Computed values

compound	symmetry	system	theory	remark	result
SrLa4Ag5	P4/mmm	-	r2SCAN	-	interband ε2 (0.5 eV) 60; interband ε2 (0.75 eV) 37; interband ε2 (1 eV) 23; interband ε2 (1.25 eV) 17; interband ε2 (1.5 eV) 13; interband ε2 (2 eV) 11
Na4ThW4O16	I41/a	-	r2SCAN	-	mean Bader basin volume (Na) 8.8 Å³; mean Bader basin volume (Th) 16.8 Å³; mean Bader basin volume (W) 10.9 Å³; mean Bader basin volume (O) 16.7 Å³
CaPt2Al3	C2/m	-	r2SCAN	-	interband ε2 (0.5 eV) 121; interband ε2 (0.75 eV) 67; interband ε2 (1 eV) 47; interband ε2 (1.25 eV) 32; interband ε2 (1.5 eV) 21; interband ε2 (2 eV) 11
Ta2Co/β-Ga2O3(100) interface	-	-	r²SCAN with HSE06 band edges	this method failed its lab check	electron barrier 0.16 eV; hole barrier 4.03 eV
Sc2AuGa3	Pmm2	-	r2SCAN	-	states at the Fermi level 0.51 per eV per atom
stannite-type CCdTS	-	cadmium-on-copper antisite defect	HSE06	-	transition level above valence band (+1/0) 1.17 eV; transition level below conduction band (+1/0) 0.01 eV
Gd0.25La1.75Sn2O7	Fd-3m	random substitutional alloy	r2SCAN	-	mean nearest neighbour distances (Gd–O) 2.49 Å; mean nearest neighbour distances (La–O) 2.55 Å
Ta2Ti4C3	P3m1	-	r2SCAN	-	density of states within about 0.2 eV of the Fermi level 0.891 states/eV per atom
GaP0.364As0.636	F-43m	random substitutional alloy	r2SCAN	-	volume 22 Å³ per atom
Zr7VNi8As8	Pm	-	r2SCAN	-	bulk modulus 166 GPa
Ba4Ir3TaO12	R-3m	-	r2SCAN	-	distance to the next valence band 0.15 eV
LiScP2O7	P21	electrons	HSE06 with spin–orbit coupling	-	highest power factor over relaxation time (300 K) 5.5 ×10¹⁰ W/(m K² s); highest power factor over relaxation time (600 K) 6.6 ×10¹⁰ W/(m K² s); highest power factor over relaxation time (900 K) 6.0 ×10¹⁰ W/(m K² s)
C10H14F3NO3S	P21	-	r²SCAN+rVV10	-	formation energy -0.5 eV per atom
CsHf4O7N	C2/c	ion: Cs, by: vacancy, directions: 1	a search for hops corrected in HSE06 (with a learned potential, which alone relaxed some or all structures)	-	migration barrier for Cs by vacancies along the easiest path, by HSE06 0.16 eV
amorphous Ga22Ge15Se63	-	-	r²SCAN+rVV10	a learned potential made the glass	density 4.52 g/cm³
K2H7P3O9	P-1	electrons as charge carriers	HSE06 with spin–orbit coupling	-	highest power factor over relaxation time (300 K) 8.1 ×10¹⁰ W/(m K² s); highest power factor over relaxation time (600 K) 8.8 ×10¹⁰ W/(m K² s); highest power factor over relaxation time (900 K) 9.0 ×10¹⁰ W/(m K² s)
Ba8Sb5H	I-4	-	r²SCAN+rVV10	-	mean Bader basin volume (Ba) 31.9 Å³; mean Bader basin volume (Sb) 55.3 Å³; mean Bader basin volume (H) 28.0 Å³
Ba2AlBiSb	Pmmn	-	r²SCAN+rVV10	-	electrons per atom (filled shells, Ba 5p) 6.0; band centre from the Fermi level (filled shells, Ba 5p) -14.17 eV; electrons per atom (filled shells, Al 3p) 2.3; electrons per atom (filled shells, Bi 6s) 1.7; band centre from the Fermi level (filled shells, Bi 6s) -11.08 eV; electrons per atom (filled shells, Bi 6p) 4.1
ScMgRuCu	F-43m	-	r2SCAN	-	volume 16 Å³ per atom
ScAgSn2	P4/mmm	-	PET-OMAD-S (machine-learned potential)	-	formation energy -0.4 eV per atom
Tl2U3TaO12	P-1	-	r²SCAN+U	-	mean Bader basin volume (Tl) 36.8 Å³; mean Bader basin volume (U) 14.8 Å³; mean Bader basin volume (Ta) 9.0 Å³; mean Bader basin volume (O) 16.4 Å³
Ba2InGaO5	Ima2	-	SevenNet-0 (machine-learned potential)	-	formation energy -2.2 eV per atom
BaVO3	P63/mmc	-	r2SCAN	-	volume 13 Å³ per atom
Ti3CS3	P21/m	-	r2SCAN	metallic, and in good metals electrons carry most of the heat	bulk over shear modulus 1.24; longitudinal sound speed 6.89 km/s; transverse sound speed 4.30 km/s; mean sound speed 4.74 km/s; Debye temperature 569 K; minimum lattice thermal conductivity 1.4 W/(m K)